Calculated properties

Within r2SCAN, RhMgSi3 in Imm2 is found to have an ε″ (interband, 3 eV) of 15 and an ε″ (interband, 5 eV) of 12.
Within r2SCAN, Ga3ZnSc2 in P3m1 is found to have an ε″ (interband, 0.5 eV) of 23, an ε″ (interband, 0.75 eV) of 17, an ε″ (interband, 1 eV) of 26, an ε″ (interband, 1.25 eV) of 38, an ε″ (interband, 1.5 eV) of 32 and an ε″ (interband, 2 eV) of 24.
CuPd2Mg3 in Cmmm was studied in r2SCAN, where its ε″ (interband, 3 eV) equals 7.1 and its ε″ (interband, 5 eV) equals 3.4.
Within r2SCAN, AuSc2 in Pnma is found to have an ε″ (interband, 0.5 eV) of 36, an ε″ (interband, 0.75 eV) of 24, an ε″ (interband, 1 eV) of 27, an ε″ (interband, 1.25 eV) of 26, an ε″ (interband, 1.5 eV) of 23 and an ε″ (interband, 2 eV) of 16.
SrSc4Ag5 in P4/mmm was studied in r2SCAN, where its ε″ (interband, 0.5 eV) equals 94, its ε″ (interband, 0.75 eV) equals 28, its ε″ (interband, 1 eV) equals 11, its ε″ (interband, 1.25 eV) equals 9.2, its ε″ (interband, 1.5 eV) equals 8.0 and its ε″ (interband, 2 eV) equals 8.0.
Within r2SCAN, CuPdMg2Ge2 in Ibam is found to have an ε″ (interband, 3 eV) of 8.9 and an ε″ (interband, 5 eV) of 7.4.
Within r2SCAN, ZnVNb2 in P4/mmm is found to have an ε″ (interband, 0.5 eV) of 46, an ε″ (interband, 0.75 eV) of 47, an ε″ (interband, 1 eV) of 44, an ε″ (interband, 1.25 eV) of 36, an ε″ (interband, 1.5 eV) of 35 and an ε″ (interband, 2 eV) of 27.
Within r2SCAN, IrNb2B2 in P4/mbm is found to have an ε″ (interband, 0.5 eV) of 47, an ε″ (interband, 0.75 eV) of 41, an ε″ (interband, 1 eV) of 35, an ε″ (interband, 1.25 eV) of 22, an ε″ (interband, 1.5 eV) of 20 and an ε″ (interband, 2 eV) of 22.
Ba3In2Ge4 in C2/m was studied in r2SCAN, where its ε″ (interband, 0.5 eV) equals 18, its ε″ (interband, 0.75 eV) equals 12, its ε″ (interband, 1 eV) equals 10, its ε″ (interband, 1.25 eV) equals 9.1, its ε″ (interband, 1.5 eV) equals 10 and its ε″ (interband, 2 eV) equals 13.
Within r2SCAN, Zn2CoTi3 in P4/mmm is found to have an ε″ (interband, 0.5 eV) of 27, an ε″ (interband, 0.75 eV) of 30, an ε″ (interband, 1 eV) of 33, an ε″ (interband, 1.25 eV) of 29, an ε″ (interband, 1.5 eV) of 23 and an ε″ (interband, 2 eV) of 20.
Ca7Sb3N2 in Cmmm was studied in r2SCAN, where its ε″ (interband, 0.5 eV) equals 12, its ε″ (interband, 0.75 eV) equals 2.7, its ε″ (interband, 1 eV) equals 3.3, its ε″ (interband, 1.25 eV) equals 4.5, its ε″ (interband, 1.5 eV) equals 4.0 and its ε″ (interband, 2 eV) equals 2.3.
Cu3Ca4Si in Pmm2 was studied in r2SCAN, where its ε″ (interband, 0.5 eV) equals 56, its ε″ (interband, 0.75 eV) equals 34, its ε″ (interband, 1 eV) equals 22, its ε″ (interband, 1.25 eV) equals 17, its ε″ (interband, 1.5 eV) equals 17 and its ε″ (interband, 2 eV) equals 9.4.
Within r2SCAN, Al3AgCa3 in C2/m is found to have an ε″ (interband, 3 eV) of 6.0 and an ε″ (interband, 5 eV) of 4.8.
Within r2SCAN, AgMg14Sc in P4/mmm is found to have an ε″ (interband, 3 eV) of 5.0 and an ε″ (interband, 5 eV) of 0.98.
SnAgSc in P63mc was studied in r2SCAN, where its ε″ (interband, 0.5 eV) equals 4.2, its ε″ (interband, 0.75 eV) equals 21, its ε″ (interband, 1 eV) equals 18, its ε″ (interband, 1.25 eV) equals 16, its ε″ (interband, 1.5 eV) equals 24 and its ε″ (interband, 2 eV) equals 26.
Al2Au2AgCa in P-3m1 was studied in r2SCAN, where its ε″ (interband, 3 eV) equals 8.9 and its ε″ (interband, 5 eV) equals 4.7.
Within r2SCAN, Co3Zn4 in I4/mmm is found to have an ε″ (interband, 3 eV) of 12 and an ε″ (interband, 5 eV) of 9.2.
Within r2SCAN, AlZnCu in P21/m is found to have an ε″ (interband, 0.5 eV) of 131, an ε″ (interband, 0.75 eV) of 94, an ε″ (interband, 1 eV) of 65, an ε″ (interband, 1.25 eV) of 41, an ε″ (interband, 1.5 eV) of 40 and an ε″ (interband, 2 eV) of 41.
Within r2SCAN, Au5Mg6As in Immm is found to have an ε″ (interband, 3 eV) of 6.1 and an ε″ (interband, 5 eV) of 3.6.
Within r2SCAN, InCa in I4/mmm is found to have an ε″ (interband, 3 eV) of 8.3 and an ε″ (interband, 5 eV) of 4.6.
Within r2SCAN, Ba2AuIn7 in P4mm is found to have an ε″ (interband, 3 eV) of 14 and an ε″ (interband, 5 eV) of 4.2.
Within r2SCAN, Al2Ir3Nb in P4/mmm is found to have an ε″ (interband, 3 eV) of 15 and an ε″ (interband, 5 eV) of 11.
Within r2SCAN, GaAuY in P-6m2 is found to have an ε″ (interband, 3 eV) of 8.2 and an ε″ (interband, 5 eV) of 8.6.
Within r2SCAN, Sn2Au3PdLa2 in P3m1 is found to have an ε″ (interband, 0.5 eV) of 100, an ε″ (interband, 0.75 eV) of 40, an ε″ (interband, 1 eV) of 16, an ε″ (interband, 1.25 eV) of 13, an ε″ (interband, 1.5 eV) of 12 and an ε″ (interband, 2 eV) of 13.